Computed values

rhenium ditelluride (P6_3/mmc, #194) by r²SCAN (remark: doubtful: it includes the strain energy of another functional's geometry) → ΔH_f 0.15 eV atom⁻¹
LiAgSe (Cmme) by HSE → atomic volume 22.2 Å^3/atom
FeCoAlSi (F-43m, #216) by HSE → largest absolute integrated magnetization in any Fe atomic sphere 1.25 Bohr magnetons, largest absolute integrated magnetization in any Co atomic sphere 0.97 Bohr magnetons
cerium fluorosulfide (P4/nmm, #129) by GGA-PBEsol → lattice constant a 3.886 Å, c-axis length 6.899 Å, ρ_calc 6.093 g/cc, average nearest-neighbor distance 2.636 Å, shortest interatomic distance d_min 2.530 Å; vs expt.: a = 4.01 Å (PbFCl type, X-ray powder diffraction), density 5.67 g/cm³ (tetragonal PbFCl type, X-ray density)
Cu2ZnGeTe2S2 (C2, #5) by HSE06 + spin-orbit coupling → Seebeck coefficient along the maximum-conductivity direction at zero doping and T = 600 K -378 μV/K, Seebeck coefficient along the maximum-conductivity direction at zero doping and T = 900 K -280 μV/K, thermoelectric power of the undoped crystal along its second-best conducting axis at 600 K -434 μV/K, thermoelectric power of the undoped crystal along its second-best conducting axis at 900 K -240 μV/K, 600 K undoped thermopower along the axis of third-highest σ -310 μV/K, 900 K undoped thermopower along the axis of third-highest σ -180 μV/K
Tl2Ge2Se5 (C2/c, #15) by r²SCAN+rVV10 → energy separation between the two highest valence bands 0.03 eV
Sr2Au3Ga4Si2 (Cmmm, #65) by r²SCAN → (ρλ)_max (worst transport axis) 34.4 ×10⁻¹⁶ Ω m²
Ti3MnPd2Al3 (P-62m, #189) by r²SCAN → bare conduction-electron plasma energy E_p 2.26 eV, lowest bare plasma energy over all polarisations 2.20 eV, lowest plasmon excitation energy 16.20 eV, solar absorptance α_s (opaque) 45 %, visible light transmittance of a 10 nm film 18 %, hyperbolic window width 0.00 eV
LiAg2PS4 (I-42m), Ni on Li's site by r²SCAN with HSE06 band edges (remark: further charges may be stable) → spectral width of the emission at T = 300 K (e⁻ capture, initial q = +1) 0.31 eV
Sc3ZrRu (C2/m, #12) by r²SCAN → C11 107 GPa, C12 47.1 GPa, C13 46.3 GPa, C22 176 GPa, C23 55.3 GPa, C33 146 GPa
KLiMgO2 (C2/m, #12) by r²SCAN → per-atom electron population of the occupied K(3p) states 6.0, barycentre of the filled part of the K 3p band referenced to the valence band edge E_v -12.49 eV, per-atom electron population of the occupied O(2p) states 5.5, barycentre of the filled part of the O 2p band referenced to the valence band edge E_v -0.93 eV
MnPtSb (F-43m, #216), double counting: fixed, kelvin: 600 by r²SCAN+DMFT at 600 K with a fixed double counting, paramagnetic → DMFT gap in the paramagnetic phase 0.0 eV, max. long-lived local moment m_z (DMFT, PM phase) 3.99 Bohr magnetons, largest instantaneous local magnetic moment along one axis from DMFT 4.08 Bohr magnetons